Computed values

C10H13N3O3 (P21) by r2SCAN+rVV10 => distance to the next valence band 0.00 eV
Ca2Zn3Al6 (P-62m) by DFT-r2SCAN => volume 19.6 Å³/atom
monoclinic HoMoO4Cl (C2/m) by DFT-r2SCAN => volume 17.0 Å³/atom
HfO2 glass, Zn_i, mean over sites by DFT-r2SCAN (remark: the same calculation in HSE06 failed its lab check; a learned potential made the glass) => transition level above valence band (+2/+1) 3.53 eV, transition level above valence band (+1/0) 2.54 eV, transition level above valence band (+2/0) 3.03 eV
MgHfPt2 (P4/mmm) by DFT-r2SCAN => field gradient Vzz (Mg) -0.30 ×10²¹ V/m², field gradient's asymmetry (Mg) 0.00, quadrupole coupling size (Mg) 1.45 MHz, highest NQR line (Mg) 0.436 MHz, field gradient's asymmetry (Hf) 0.00
Bi2CuMnO6 (C2/m) by r2SCAN+U => field gradient Vzz (Bi) 17.1 ×10²¹ V/m², field gradient's asymmetry (Bi) 0.44, quadrupole coupling size (Bi) 174 MHz, highest NQR line (Bi) 28.5 MHz, field gradient Vzz (Cu) -8.79 ×10²¹ V/m², field gradient's asymmetry (Cu) 0.07
orthorhombic ErPtAl (Pnma) by DFT-r2SCAN => shear modulus 42.0 GPa, Young's modulus 114 GPa, Poisson ratio 0.35, density 11.3 g/cm³, hydrostatic bulk modulus 127 GPa, universal anisotropy index 0.83
monoclinic NaLi2TaSSe3 (Cm) by DFT-PBEsol => mean electron effective mass 1.45 m_e
trigonal ScSe2 (P-3m1) by r2SCAN+D4 => density 4.55 g/cm³, energy above competing phases 276 meV/atom, states at Fermi level 0.74 per eV per atom
rhombohedral Cu3Rh3S8 (R-3m) by DFT-r2SCAN => interband ε2 (3 eV) 13, interband ε2 (5 eV) 3.9
trigonal AlGeTe3 (P-31m) by r2SCAN shifted to the HSE06 gap + SOC => computed onset above band gap 0.30 eV, onset of direct absorption at 10 per μm 2.01 eV, direct absorption at 589 nm 13 per μm, efficiency of an ideal solar cell 0.5 μm thick by direct absorption 23.3 %
Y3PdAl3Si2 (P-62m) by PET-OMat-S (machine-learned potential) => elastic constant C44 80.23 GPa, Poisson's ratio (Hill average) 0.227, longitudinal speed of sound in a polycrystal 6.040 km/s, transverse speed of sound in a polycrystal 3.591 km/s, elastic Debye temperature 439.6 K
trigonal SrCaAg2P2 (P-3m1) by r2SCAN shifted to the HSE06 gap => computed onset above band gap 0.08 eV, onset of direct absorption at 10 per μm 2.21 eV, direct absorption at 589 nm 8.1 per μm, efficiency of an ideal solar cell 0.5 μm thick by direct absorption 25.7 %
rhombohedral Li4TaNb3O12 (R3), Li_Ta by r2SCAN with HSE06 band edges => unpaired electrons (charge +1) 1, unpaired electrons (charge 0) 0.00, unpaired electrons (charge -4) 0.00
R-phase BiFeO3, -3% biaxial strain in the (0001) plane, other dimensions held by MACE-MPA-0 (machine-learned potential) => lowest optical phonon at the zone centre (negative if imaginary) 92.23 cm⁻¹
trigonal C7H10Cl3NO4 (P3_1) by r2SCAN+rVV10 => electron mass (in the ab plane) 15 m_e, electron mass (along c) 11 m_e
tetragonal Mg2NbIn (P4/mmm) by DFT-PBEsol => lowest optical phonon at the zone centre (negative if imaginary) 142.4 cm⁻¹, resistivity from phonons at 300 K (in the basal plane) 12.05 μΩ cm, resistivity from phonons at 300 K (along c) 12.96 μΩ cm, electron-phonon coupling constant λ 0.127, electrons' mean free path at 300 K 17.80 nm
tetragonal Cs2MoOBr5 (I4mm) by mTASK => net magnetic moment 0.11 μB/atom
K3Mg(CO3)(PO4) (Pmmn) by r2SCAN shifted to the HSE06 gap => onset of direct absorption at 1 per μm 7.75 eV, computed onset above band gap 1.17 eV, onset of direct absorption at 10 per μm 8.38 eV, direct absorption at 589 nm 0.00 per μm, efficiency of an ideal solar cell 0.5 μm thick by direct absorption 0.0 %
β-Ta (P-42_1m), (001) surface, outermost layer 4 Ta, subsurface 11 Ta by DFT-r2SCAN => work function 3.72 eV; vs lab value: Ta (Im-3m): work function 4.15 eV (single crystal, (001) face)
cubic LaV2Al20 (Fd-3m) by DFT-r2SCAN => highest mode slope 6.8 cm-1/GPa, highest mode Gruneisen parameter 1.55, least Gruneisen parameter of modes from 50 cm-1 0.3, bulk modulus 98 GPa
tetragonal K2Mg2PAs (P4mm) by DFT-PBEsol => static dielectric constant 11.6
K6Te2Se (Immm) by r2SCAN+rVV10 => energy above hull 6 meV/atom, cohesive energy 2.70 eV/atom, density 2.50 g/cm³, formation energy with spin-orbit coupling -1.225 eV/atom
NbS4 (P4/mcc) by DFT-r2SCAN => density 3.89 g/cm³, energy above competing phases 117 meV/atom, cohesive energy 4.30 eV/atom, states at Fermi level 0.20 per eV per atom; vs lab value: NbS4 (amorphous): density 3.38 g/cm³ (mechanochemically prepared powder, gas pycnometry)
Ti2CoAl (F-43m) by DFT-r2SCAN (remark: doubtful) => formation energy -0.29 eV/atom
monoclinic Hf3SnO8 (P2), at 600 K by DFT-r2SCAN => cubic forces at classical thermal displacements percent of harmonic 19, four phonon percent of heat carrying phonons scattering 6, tunnelling percent of conductivity 10
trigonal Lu3TeS2 (P-3m1) by DFT (LDA) => density of states within about 0.2 eV of the Fermi level 0.512 states/eV per atom
MgPd2Ga2 (C2/c) by DFT-r2SCAN => width of hyperbolic range 0.00 eV, mean interband ε2 from 800 to 2500 nm 49
orthorhombic LiScZrS4 (Imma) by DFT-r2SCAN => distance to the next valence band 0.00 eV
tetragonal LaSc4Au5 (P4/mmm), (111) surface by r2SCAN+rVV10 => work function 3.38 eV
anhydrite (CaSO4) (Cmcm) by DFT-r2SCAN => elastic constant (C44) 41.1 GPa, elastic constant (C55) 10.1 GPa, elastic constant (C66) 31.5 GPa
GdFe5Al4 (Pmmm), double counting: fixed, bands: r2scan, kelvin: 600 by r2SCAN+DMFT at 600 K with a fixed double counting, paramagnetic => paramagnet's gap by DMFT 0.0 eV, paramagnet's largest lasting local moment along one axis by DMFT 1.51 μB, largest instantaneous local moment along one axis by DMFT 2.11 μB